Crystal  Symmetry  Theory  Result
LiTiVO4  Imma  r2SCAN+U+rVV10  cell volume (28 atoms) 290.4 Å³
Tb2TiB6  P6/mmm  PBE  unit cell volume (9 atoms) 98.10 Å³
Zn2Mn3CrO8  C2/m  r2SCAN+rVV10  unit-cell volume (Z = 2) 292.6 Å³
Fr4CdP2  P63/mmc  r2SCAN+rVV10  cell volume 663.6 Å³; number of atoms in the cell 14
Y6OsBr10  P-1  r2SCAN+rVV10  unit-cell volume (17 atoms) 526.5 Å³; volume per atom 30.97 Å³
In3Al3SbP2As3  P31m  PET-OMat-S+D3(BJ) (machine-learned potential)  cell volume (Z = 1) 305.5 Å³
beryllium bromide (BeBr2)  Ibam  SevenNet-0+D3(BJ) (machine-learned potential)  unit cell volume 315.7 Å³; number of atoms in the cell 12
MgCd2ZnS4  R3m  HSE03  cell volume V (hexagonal axes, 24 atoms) 562.1 Å³
Ba2BiTaO6  R-3  r2SCAN  conventional cell volume (hexagonal axes) 473.4 Å³; number of formula units Z 3; volume per atom 15.78 Å³
BaY2PdO5  P4/mbm  r2SCAN+rVV10  volume of the conventional unit cell 247.0 Å³; number of atoms in the cell 18
SrLaH4  P4/mmm  r2SCAN  cell volume V 94.62 Å³; number of atoms in the cell 6
LaZr2Zn  P4/mmm  SevenNet-l3i5 (machine-learned potential)  volume of the unit cell (Z = 1) 96.62 Å³
C14 Laves phase TiFe2  P63/mmc  SevenNet-l3i5 (machine-learned potential)  unit-cell volume (Z = 4) 150.7 Å³; volume per atom 12.56 Å³
Tl3Ca2PaS6  C2/m  r2SCAN+rVV10  cell volume V 630.0 Å³; number of atoms in the cell 24
tetraarsenic trisulfide (As4S3)  Pnma  HSE06+D3  unit cell volume (Z = 4) 680.7 Å³
2H-tungsten diselenide  -  GFN1-xTB (tight binding)  conventional cell volume 113.1 Å³; number of formula units Z 2